{"formula": "In3Ga5Al2P6As4", "sg": "C2", "xc": "HSE06", "unit cell volume [Å³]": 914.5, "number of formula units Z": 2}
{"formula": "Hg3ZnTe4", "sg": "I-42m", "xc": "r²SCAN+rVV10", "unit cell volume [Å³]": 526.6, "number of formula units Z": 2}
{"formula": "FeCo7", "sg": "Fm-3m", "xc": "PBEsol", "unit cell volume [Å³]": 335.6, "number of atoms in the cell": 32, "volume per atom [Å³]": 10.49}
{"formula": "La6P2SeS3", "sg": "C2/m", "xc": "r²SCAN+rVV10", "unit cell volume [Å³]": 636.2, "number of formula units Z": 2}
{"formula": "BaTiN2", "sg": "P4/nmm", "xc": "r2SCAN", "unit cell volume [Å³]": 127.7, "number of atoms in the cell": 8}
{"formula": "Fe6CoRu2Rh2Ga", "sg": "P2/m", "xc": "r2SCAN", "unit cell volume [Å³]": 154.4, "number of formula units Z": 1, "volume per atom [Å³]": 12.87}
{"formula": "Ni2GaSiGe2", "sg": "P1", "xc": "PBEsol", "unit cell volume (Z = 2) [Å³]": 166.6}
{"formula": "AgLiAl2Se4", "sg": "I-4", "xc": "SOGGA", "unit cell volume (16 atoms) [Å³]": 371.5, "volume per atom [Å³]": 23.22}
{"formula": "YGa", "sg": "Pm-3m", "xc": "r2SCAN", "unit cell volume (Z = 1) [Å³]": 45.34}
{"formula": "cubic CsCdCl3", "sg": "Pm-3m", "xc": "PBE", "unit cell volume [Å³]": 150.1, "number of formula units Z": 1}
{"formula": "Ba2SrMgO", "sg": "P4/mmm", "xc": "PBEsol", "unit cell volume [Å³]": 159.3, "number of formula units Z": 1}
{"formula": "Mg6La4CuAg", "sg": "Fmm2", "xc": "PET-OMAD-S (machine-learned potential)", "unit cell volume [Å³]": 1219, "number of atoms in the cell": 48}